Computed values

rock-salt CsH (Fm-3m) / r2SCAN / conduction-band effective mass: 0.47 m_e
ordered Mg₀.₅Zn₀.₅Te (P-4m2), -3% (001) biaxial strain / PBE / strain-induced change in total energy: 9.356 meV atom⁻¹ / ⟨σ_∥⟩ (tension positive): -1.574 GPa